* monoclinic La4GeSi3 (Cm): r2SCAN field gradient Vzz (Ge) -10.0 ×10²¹ V/m², field gradient's asymmetry (Ge) 0.62, quadrupole coupling size (Ge) 47.6 MHz, highest NQR line (Ge) 7.69 MHz
* orthorhombic ThSiH (Cmcm): r2SCAN field gradient Vzz (Th) 6.60 ×10²¹ V/m², field gradient's asymmetry (Th) 0.02, quadrupole coupling size (Th) 496 MHz, highest NQR line (Th) 149 MHz, field gradient Vzz (Si) -2.90 ×10²¹ V/m², field gradient's asymmetry (Si) 0.65
* tetragonal La8Rh5Ag (I-4): r2SCAN field gradient Vzz (Ag) -9.32 ×10²¹ V/m², field gradient's asymmetry (Ag) 0.00
* PtAuZn2 (I4/mmm): r2SCAN field gradient Vzz (Zn) -2.28 ×10²¹ V/m², field gradient's asymmetry (Zn) 0.00, quadrupole coupling size (Zn) 6.73 MHz, highest NQR line (Zn) 2.02 MHz